DFT results

- Mn2CeLaSb2O2 [P4mm]: r2SCAN saturation magnetic polarisation Js 0.068 T
- Ba6Zn2Ga intermetallic [Immm]: r2SCAN saturation magnetic polarisation Js 0.018 T, spin polarization at the Fermi level 1 %